Simulation summary

## Pt2TaTi in P4/mmm
DFT-r2SCAN results
field gradient Vzz (Ti): 0.43 ×10²¹ V/m²
field gradient's asymmetry (Ti): 0.00
quadrupole coupling size (Ti): 2.54 MHz
highest NQR line (Ti): 0.545 MHz
field gradient's asymmetry (Ta): 0.00

## PaP in Fm-3m
DFT-r2SCAN results
electrons per atom (filled shells, Pa 6d): 3.0
electrons per atom (filled shells, Pa 5f): 1.6
band centre from the Fermi level (filled shells, Pa 5f): -1.27 eV
electrons per atom (filled shells, P 3p): 3.3
band centre from the Fermi level (filled shells, P 3p): -3.37 eV

## Rb2CaCd2O4 in C2/m
DFT-r2SCAN results
highest phonon frequency: 562 cm-1
highest longitudinal phonon frequency at gamma: 562 cm-1
mean phonon frequency: 219 cm-1
Debye temperature of the mean phonon frequency: 421 K
widest phonon gap: 16 cm-1
zero point energy: 40.8 meV/atom

## CrHf5 in Cmmm
PET-OMat-S (machine-learned potential) results
remark: without LO-TO splitting
highest zone-center phonon frequency: 218 cm-1

## MgAs2O6 in P-31m
DFT-HSE06 results
formation energy: -1.71 eV/atom

## MgZn2O3 in Imm2, interstitial O
DFT-HSE06 results
remark: further charges may be stable
transition level above valence band (0/-2): 3.20 eV
transition level below conduction band (0/-2): 0.00 eV

## PtRhRu4 in P-6m2
DFT-r2SCAN results
resistivity times mean free path, ρλ (along c): 6.541 10⁻¹⁶ Ω m²

## antiperovskite Rb3AuO in Pm-3m, electrons
r2SCAN + SOC results
remark: The undoped crystal's own electrons and holes change the coefficient by 10 μV/K or more up to 10¹⁸ per cm³ at 300 K, up to 10²⁰ at 600 K and up to 10²⁰ at 900 K, and the second set's often at heavier doping and lower temperature too. Those values hang on the gap, and on giving electrons and holes the same relaxation time. r2SCAN usually makes a gap too narrow. HSE06 gives these bands a gap of 0.94 eV
Seebeck coefficient at 900 K (doping 1e+18 per cm³): -75 μV/K
Seebeck coefficient at 900 K (doping 1e+19 per cm³): -81 μV/K
Seebeck coefficient at 900 K (doping 1e+20 per cm³): -123 μV/K
Seebeck coefficient at 900 K (doping 1e+21 per cm³): -88 μV/K